Calculated properties

* AlTi<sub>5</sub>Te<sub>2</sub> (I4/mcm): DFT (r2SCAN) net spin moment (with spin-orbit coupling) 1.04 μB per formula unit
* La2IrAu3Ga4 (P-4m2): DFT (r2SCAN) plasma frequency 4.03 eV, rms Fermi velocity 5.19 ×10⁵ m/s, resistivity times mean free path 16.2 ×10⁻¹⁶ Ω m², lowest plasma frequency 1.73 eV, highest plasma frequency 4.78 eV, resistivity times mean free path along best axis 11.5 ×10⁻¹⁶ Ω m²
* MnCeTlS<sub>3</sub> (Pnma): DFT (r2SCAN) electrons per atom (filled shells, Mn 3d) 5.3, band centre from the valence band top (filled shells, Mn 3d) -3.34 eV, electrons per atom (filled shells, S 3p) 4.8, band centre from the valence band top (filled shells, S 3p) -3.25 eV
* SnSbAs (Imm2): r2SCAN+rVV10 width of hyperbolic range 0.65 eV, mean interband ε2 from 800 to 2500 nm 32
* C<sub>14</sub>H<sub>22</sub>O<sub>2</sub> (P2<sub>1</sub>): r2SCAN+rVV10 nearest neighbours (H–O) 0.97 Å, nearest neighbours (C–H) 1.09 Å, nearest neighbours (C–O) 1.22 Å, nearest neighbours (C–C) 1.50 Å
* SnAgLa<sub>3</sub>S<sub>7</sub> (P6<sub>3</sub>): DFT (r2SCAN) electronic permittivity 6.81, ionic permittivity 9.68, refractive index 2.61, birefringence 0.011, reflectance below the gap 0.199, electronic polarisability 45.4 Å³ per formula unit
* Ni<sub>7</sub>Ge<sub>2</sub>Si (I4/mmm): DFT (r2SCAN) width of hyperbolic range 0.00 eV, mean interband ε2 from 800 to 2500 nm 46
* WY<sub>2</sub>O<sub>6</sub> (P2<sub>1</sub>2<sub>1</sub>2<sub>1</sub>): DFT (r2SCAN) shear modulus 66.6 GPa, Young's modulus 174 GPa, Poisson ratio 0.30, density 6.50 g/cm³, hydrostatic bulk modulus 148 GPa, universal anisotropy index 0.02 [expt.: WY2O6 (P21/m): density = 6630 kg/m³]